Computed values

DFT-r2SCAN gives KLiPuO3 (space group P21/m) a volume of the unit cell (Z = 2) of 191.3 Å³.